Computed values

Within r²SCAN+D3(BJ), C2H4Bi4 (Cc, No. 9) is found to have a unit cell volume (Z = 4) of 829.1 Å³.
TaV3O8 (Amm2) was studied in GGA-PBEsol, where its unit cell volume equals 287.7 Å³ and its number of atoms in the cell equals 24.
hafnium(IV) selenite (P-3, No. 147) was studied in r²SCAN+D4, where its unit cell volume (Z = 1) equals 137.2 Å³.
Within MACE-MPA-0 (machine-learned potential), Zr3NbC2N2 (R-3m) is found to have a unit cell volume (hexagonal axes, Z = 3) of 292.1 Å³.